formula; symmetry; theory; result
V2O3(SeO4)2; C2/c; DFT (r2SCAN); "electron Frohlich coupling 3.85; electron polaron binding 290 meV; hole Frohlich coupling 5.96; mean longitudinal polar phonon 72 meV"
Na2Er2B2TeO10; P21/c; DFT (r2SCAN); "electron Frohlich coupling 2.70; electron polaron binding 172 meV; electron polaron mass 1.2 m_e; hole Frohlich coupling 12.1; mean longitudinal polar phonon 61 meV"
GaV3O9; C2/c; DFT (r2SCAN); "electron Frohlich coupling 4.63; electron polaron binding 357 meV; electron polaron mass 13 m_e; mean longitudinal polar phonon 72 meV"
BaAg2SiSe2S2; C2; r²SCAN+rVV10 and r²SCAN; "electron Frohlich coupling 1.07; electron polaron binding 22 meV; electron polaron mass 0.30 m_e; hole Frohlich coupling 1.37; hole polaron binding 28 meV; hole polaron mass 0.53 m_e"
ScNbO4; C2/c; DFT (r2SCAN); "electron Frohlich coupling 3.37; electron polaron binding 264 meV; electron polaron mass 4.9 m_e; mean longitudinal polar phonon 74 meV"
NaLiB2N2H10; P-1; DFT (r2SCAN); "electron Frohlich coupling 5.00; electron polaron binding 272 meV; mean longitudinal polar phonon 51 meV"
Sn5O2(PO4)2; P-1; DFT (r2SCAN); "electron Frohlich coupling 3.24; electron polaron binding 154 meV; hole Frohlich coupling 3.80; hole polaron binding 185 meV; mean longitudinal polar phonon 46 meV"
lisitsynite (KSi2BO6); -; DFT (r2SCAN); "electron Frohlich coupling 2.58; electron polaron binding 185 meV; electron polaron mass 0.88 m_e; hole Frohlich coupling 15.8; mean longitudinal polar phonon 69 meV"
MgZrO3; R-3; DFT (r2SCAN); "electron Frohlich coupling 5.33; electron polaron binding 473 meV; mean longitudinal polar phonon 82 meV"
Mg2ZnBN3; P63/mmc; DFT (r2SCAN); "electron Frohlich coupling 0.792; electron polaron binding 57 meV; electron polaron mass 0.29 m_e"
Tl3NbS4; I-43m; r²SCAN+rVV10 and r²SCAN; "electron Frohlich coupling 2.90; electron polaron binding 56 meV; electron polaron mass 2.3 m_e; hole Frohlich coupling 2.53; hole polaron binding 48 meV; hole polaron mass 1.6 m_e"
glaserite-type K3Na(SeO4)2; P-3m1; DFT (r2SCAN); "electron Frohlich coupling 5.44; electron polaron binding 165 meV; electron polaron mass 2.9 m_e; mean longitudinal polar phonon 28 meV"
Ruddlesden-Popper Sr2TiO4; -; DFT (r2SCAN); "electron Frohlich coupling 2.61; electron polaron binding 204 meV; hole Frohlich coupling 3.71; hole polaron binding 299 meV; hole polaron mass 4.9 m_e; mean longitudinal polar phonon 76 meV"
cubic spinel ZnIn2O4; -; DFT (r2SCAN); "electron Frohlich coupling 0.954; electron polaron binding 64 meV; electron polaron mass 0.26 m_e; mean longitudinal polar phonon 67 meV"
Ba2Sr2BiSbO; I4mm; r²SCAN+rVV10 and r²SCAN; "electron Frohlich coupling 1.05; electron polaron binding 21 meV; electron polaron mass 0.24 m_e; hole Frohlich coupling 1.34; hole polaron binding 27 meV; hole polaron mass 0.41 m_e"
2H delafossite CuGaO2; -; DFT (r2SCAN); "electron Frohlich coupling 0.789; electron polaron binding 56 meV; electron polaron mass 0.57 m_e; hole Frohlich coupling 2.55; hole polaron binding 190 meV"